When TiTaC (Pnma) is calculated with r2SCAN, the shear modulus μ is 140 GPa and the Young's modulus (Y) is 347 GPa.
We ran HSE06 on Cd$_{2}$Hg$_{2}$Mg$_{3}$Zn$_{3}$Se$_{10}$ (Pm, no. 6) and found that its median photon energy of the optical transitions is 6.058 eV.
When wurtzite indium phosphide is calculated with Vashishta (force field), the lowest zone-center optical phonon frequency (negative if imaginary) is 78.57 cm⁻¹.
When La$_{3}$Ni$_{2}$Si$_{3}$ (Cmcm, no. 63) is calculated with r2SCAN, the stiffness coefficient c$_{44}$ is 47.6 GPa, the stiffness coefficient c$_{55}$ is 39.7 GPa and the stiffness coefficient c$_{66}$ is 29.3 GPa.
When Ca2PdRh (Fm-3m) (on the lattice of Ca2PdAu) is calculated with PBEsol+DMFT, the maximum PM-phase persistent d-shell moment is 0.031 Bohr magnetons, the maximum equal-time d-shell moment is 0.910 Bohr magnetons and the m*/m$_{band}$ is 1.047.
We ran LDA on MnFe$_{3}$C$_{4}$ (Pmm2, no. 25) (remark: without LO-TO splitting) and found that its maximum zone-center phonon frequency (no LO-TO splitting) is 773 cm⁻¹.
When LaNiIr$_{2}$Al$_{4}$ (R-3m, no. 166) is calculated with r2SCAN, the imaginary part of the interband dielectric function at 3 eV is 9.1 and the imaginary part of the interband dielectric function at 5 eV is 5.6.
We ran LAK on TaIr$_{2}$Ga (I4/mmm, no. 139) and found that its theoretical energy gap is 0.00 eV.
We ran r2SCAN+rVV10 with HSE06 band edges on N replacing Se (NSe) in ordered SrSe$_{0.2}$S$_{0.8}$ (C2/m, no. 12) (at the defect's most favorable μ limit) and found that its defect formation energy ΔH$_{D}$,q (q = +1, E$_{F}$ = E$_{V}$) is 0.82 eV, its defect formation energy ΔH$_{D}$,q (q = 0, E$_{F}$ = E$_{V}$) is 1.43 eV and its defect formation energy ΔH$_{D}$,q (q = -1, E$_{F}$ = E$_{V}$) is 3.11 eV.
We ran r2SCAN on Sc3Pd2Zn9 (Immm) and found that its reflectivity for light of wavelength 450 nm is 48 %, its reflectivity for light of wavelength 550 nm is 61 %, its reflectivity for light of wavelength 633 nm is 66 % and its reflectivity for light of wavelength 650 nm is 67 %.
We ran HISS on the (110) surface of Co2Pt (I4/mmm) (5.6 Å film) (remark: doubtful: it includes the strain energy of another functional's geometry) and found that its surface energy γ is 1.53 J/m2.
We ran HSE06 on Ga$_{4}$Te$_{3}$ (Pnnm, no. 58) and found that its theoretical direct band gap is 0.60 eV, its bandgap calculated with spin–orbit coupling (SOC) is 0.55 eV and its theoretical lowest direct energy gap with spin–orbit effects is 0.55 eV.
When CsHgPuTe3 (P21/m) is calculated with r2SCAN+rVV10, the hull distance is 1 meV/atom, the cohesion energy is 3.16 eV/atom and the density ρ is 6.82 g cm⁻³.
We ran r2SCAN+rVV10 on Sr$_{3}$Ga$_{2}$As$_{4}$ (C2/c, no. 15) and found that its avg. on-site spring constant k of Sr is 68 N/m, its avg. on-site spring constant k of Ga is 121 N/m and its avg. on-site spring constant k of As is 113 N/m.
We ran HSE12s on a LaPdGeP(100) slab (P4/nmm, no. 129) (film thickness 8.3 Å) and found that its density of states within about 0.2 eV of the Fermi energy is 0.340 states/eV per atom.
When K$_{2}$ZrS$_{4}$ (Pbca, no. 61) is calculated with r2SCAN+rVV10, the ratio of bulk to shear moduli (K/G) is 1.86, the longitudinal acoustic velocity is 4.02 km/s, the shear wave velocity is 2.25 km/s, the average sound speed v$_{avg}$ is 2.50 km/s, the Debye temperature T$_{D}$ is 252 K and the minimum lattice thermal conductivity κ$_{min}$ is 0.54 W/m·K.